{"formula": "MgB4", "sg": "Pnma", "xc": "HSE06 + spin-orbit coupling", "undoped conductivity over relaxation time (a, 600 K) [×10¹⁸ per Ω m s]": 0.016, "undoped conductivity over relaxation time (a, 900 K) [×10¹⁸ per Ω m s]": 0.23, "undoped conductivity over relaxation time (b, 600 K) [×10¹⁸ per Ω m s]": 0.013, "undoped conductivity over relaxation time (b, 900 K) [×10¹⁸ per Ω m s]": 0.20, "undoped conductivity over relaxation time (c, 600 K) [×10¹⁸ per Ω m s]": 0.0076, "undoped conductivity over relaxation time (c, 900 K) [×10¹⁸ per Ω m s]": 0.11}